| Compound | Symmetry | Method | Largest spin moment within a sphere [μB] |
|---|---|---|---|
| B₄CrZr | Cmmm, no. 65 | DFT (r2SCAN) | 1.30 |